First-principles data

Task: estimate the r2SCAN meta-GGA result for Au₆PdMg (P6̄m2, No. 187).
Answer: formation energy -0.24 eV atom⁻¹

Q: What does r2SCAN meta-GGA give for Ga₂S₃ (P6₁22, No. 178)?
A: The in-plane (ab) hole effective mass is 3.1 m₀ and the c-axis hole effective mass is 0.54 m₀.

Q: What does r2SCAN+rVV10 give for oxammite ((NH₄)₂C₂O₄·H₂O)?
A: The highest phonon frequency ω_max is 3410 cm-1, the frequency of the highest longitudinal optical (LO) mode at the Γ point is 3410 cm-1, the phonon band centre is 1199 cm-1, the first-moment Debye temperature is 2300 K, the width of the largest phonon bandgap is 1294 cm-1 and the ZPE is 223.0 meV per atom.

Task: estimate the HSE06 hybrid DFT result for Cu 2p3/2 in orthorhombic CuSrO₂.
Answer: binding energy relative to the valence band maximum 929.87 eV